First-principles data

[r2SCAN with HSE06 band edges] NaY(PO4)F (C2/m), Mg on Y's site, in the growth that favours it most (remark: further charges may be stable): formation energy with Fermi level at valence band top (charge 0) = 2.26 eV, formation energy with Fermi level at valence band top (charge -1) = 4.11 eV
[HSE06] wurtzite GaN (P6_3mc, #186), boron–magnesium complex (B_Ga–Mg_Ga): binding energy (positive if they attract) (B_Ga(0) + Mg_Ga(0) → B_Ga–Mg_Ga(0)) = 0.57 eV, binding energy (positive if they attract) (B_Ga(0) + Mg_Ga(-1) → B_Ga–Mg_Ga(-1)) = 0.11 eV